KNCO (space group R3m, no. 160) was studied in G0W0+BSE, where its binding energy E_bind of the lowest momentum-direct exciton equals 2.394 eV, its energy of the lowest optically active exciton equals 5.661 eV and its n(589 nm) with excitonic effects equals 1.442.

Au2TiF6 (space group P-31m) (on the lattice of Ag2TiF6) was studied in DFT-r2SCAN, where its softest optical mode frequency at q = 0 (negative if unstable) equals -58.10 cm⁻¹.

Within DFT-r2SCAN, a (10-11)-oriented surface of Zr3TaCo8 (space group R3m, no. 160) is found to have a γ_surf of 2.36 J m-2.

silver neptunyl(V) selenite (space group P21/c, no. 14) was studied in r2SCAN shifted to the HSE06 gap, where its zero-frequency electronic refractive index equals 1.92, its electronic dielectric constant equals 3.69, its 589 nm refractive index equals 1.95, its static electronic birefringence equals 0.127, its optical birefringence at 589 nm equals 0.133 and its V_d equals 44.

ordered Ga0.5Al1.5O3 (space group P-1, no. 2) was studied in r2SCAN shifted to the HSE06 gap, where its index of refraction at 589 nm almost perpendicular to the ab-plane equals 1.73, its refractive index n at 4° from [010] (λ = 589 nm) equals 1.74 and its refractive index at 589 nm nearly parallel to a* equals 1.74.

V2Rh (space group Fd-3m) was studied in PET-OMat-S (machine-learned potential), where its softest optical mode frequency at q = 0 (negative if unstable) equals 131.1 cm⁻¹.

InS (010) (Pnnm) on a KPrTe2 (10-14) (R-3m) substrate, coincidence cell 2 was studied in r2SCAN+rVV10 with HSE06 band edges (remark: 4f levels left out), where its valence band step from the substrate to the film equals -0.468 eV and its conduction band step from the substrate to the film equals -0.182 eV.

A vacancy on the Te sublattice in Ba4In2Te2Se5 (space group P4/mbm, no. 127) was studied in r2SCAN+rVV10 with HSE06 band edges (remark: further charges may be stable), where its ZPL for capture of a valence-band hole (initial charge state -1) equals 1.95 eV, its structural relaxation energy after a defect of charge -1 captures a hole equals 0.53 eV, its average phonon energy for hole capture in charge state -1 equals 14 meV, its lower-bound estimate of the Huang–Rhys parameter S for hole trapping in charge state -1 equals 37.0, its classical hole capture barrier from the configuration coordinate diagram (initial charge -1) equals 0.94 eV and its emission peak energy for radiative hole capture in charge state -1 equals 1.42 eV.

MgIrSb (space group Pnma, no. 62) was studied in DFT-r2SCAN, where its plasma frequency ω_p equals 4.44 eV, its Fermi velocity v_F (rms) equals 6.07 ×10⁵ m/s, its ρ_0λ product equals 16.7 ×10⁻¹⁶ Ω m², its lowest plasma frequency ω_p equals 4.28 eV, its plasma frequency along the direction where it is highest equals 4.60 eV and its best-axis ρλ equals 14.6 ×10⁻¹⁶ Ω m².

BeSiP2 (space group Pna21, no. 33) was studied in DFT-r2SCAN, where its static ε_r equals 9.9.

Within DFT-HSE06, ordered ZnTe0.5S0.5 (space group I-42d, no. 122) is found to have a calculated bandgap energy of 2.50 eV. Measurements on ZnTe0.5S0.5 (alloy) find a band gap of 2.36 eV.

Sc2CrInC (space group P4/mmm, no. 123) was studied in DFT-r2SCAN, where its log-log slope of magnetic moment versus volume equals 0.86 and its hydrostatic bulk modulus equals 107 GPa.

Ca4MgRh (space group C2/c) was studied in DFT-r2SCAN, where its interband contribution to ε_2 at 3 eV equals 5.0 and its interband contribution to ε_2 at 5 eV equals 2.7.

Within r2SCAN+rVV10, 2H-vanadium diselenide is found to have a magnetization M of 0.00 Bohr magnetons per atom.

MgHfPt2Bi2 (space group I-42d, no. 122) was studied in DFT-r2SCAN, where its B_0 equals 108 GPa.

Within DFT-r2SCAN, La3AgAl3Sn2 (space group P-62m, no. 189) is found to have an absorptive part ε_2 of the interband dielectric function averaged from 800 to 2500 nm of 31.